First-principles data

ZrFe4Al8 in I4/mmm | r2SCAN meta-GGA | heat capacity at constant volume (50 K): 30 J/(mol K) | heat capacity at constant volume (100 K): 126 J/(mol K) | heat capacity at constant volume (200 K): 242 J/(mol K) | heat capacity at constant volume (298 K): 282 J/(mol K) | heat capacity at constant volume (600 K): 313 J/(mol K) | heat capacity at constant volume (1000 K): 320 J/(mol K)
La2InGe2 in P4/mbm | r2SCAN meta-GGA | heat capacity at constant volume (50 K): 62.0 J/(mol K) | heat capacity at constant volume (100 K): 101.0 J/(mol K) | heat capacity at constant volume (200 K): 118.0 J/(mol K) | heat capacity at constant volume (298 K): 121.5 J/(mol K) | heat capacity at constant volume (600 K): 124.0 J/(mol K) | heat capacity at constant volume (1000 K): 124.5 J/(mol K)
Al1 Cr1 Ga2 S6 in C2/c, monoclinic | r2SCAN meta-GGA | heat capacity at constant volume (50 K): 41 J/(mol K) | heat capacity at constant volume (100 K): 109 J/(mol K) | heat capacity at constant volume (200 K): 189 J/(mol K) | heat capacity at constant volume (298 K): 218 J/(mol K) | heat capacity at constant volume (600 K): 241 J/(mol K) | heat capacity at constant volume (1000 K): 246 J/(mol K)
Mg1 Ni1 O9 Ti3 Zn1 in P3, trigonal | r2SCAN+U | heat capacity at constant volume (50 K): 22 J/(mol K) | heat capacity at constant volume (100 K): 92 J/(mol K) | heat capacity at constant volume (200 K): 213 J/(mol K) | heat capacity at constant volume (298 K): 279 J/(mol K) | heat capacity at constant volume (600 K): 345 J/(mol K) | heat capacity at constant volume (1000 K): 363 J/(mol K)
Al1 In2 S6 Y1 in C2/c, monoclinic | r2SCAN+rVV10 | heat capacity at constant volume (50 K): 62 J/(mol K) | heat capacity at constant volume (100 K): 130 J/(mol K) | heat capacity at constant volume (200 K): 200 J/(mol K) | heat capacity at constant volume (298 K): 224 J/(mol K) | heat capacity at constant volume (600 K): 243 J/(mol K) | heat capacity at constant volume (1000 K): 247 J/(mol K)
Cr1 F4 Sr1 in I4/mcm, tetragonal | r2SCAN+U | heat capacity at constant volume (50 K): 28.8 J/(mol K) | heat capacity at constant volume (100 K): 70.2 J/(mol K) | heat capacity at constant volume (200 K): 114.0 J/(mol K) | heat capacity at constant volume (298 K): 130.8 J/(mol K) | heat capacity at constant volume (600 K): 144.6 J/(mol K) | heat capacity at constant volume (1000 K): 147.6 J/(mol K)
RbCr5Se8 in C2/m | r2SCAN meta-GGA | heat capacity at constant volume (50 K): 99 J/(mol K) | heat capacity at constant volume (100 K): 218 J/(mol K) | heat capacity at constant volume (200 K): 305 J/(mol K) | heat capacity at constant volume (298 K): 328 J/(mol K) | heat capacity at constant volume (600 K): 343 J/(mol K) | heat capacity at constant volume (1000 K): 347 J/(mol K)
Al2 Mg3 N4 in C2/c, monoclinic | r2SCAN meta-GGA | heat capacity at constant volume (50 K): 9.0 J/(mol K) | heat capacity at constant volume (100 K): 42.3 J/(mol K) | heat capacity at constant volume (200 K): 111.6 J/(mol K) | heat capacity at constant volume (298 K): 154.8 J/(mol K) | heat capacity at constant volume (600 K): 202.5 J/(mol K) | heat capacity at constant volume (1000 K): 216.0 J/(mol K)